We ran r²SCAN+rVV10 on face-centered cubic Rh(110) on top of cubic InSb(110) and found that its shortest distance across is 2.62 Å and its interface dipole is 0.20 eV.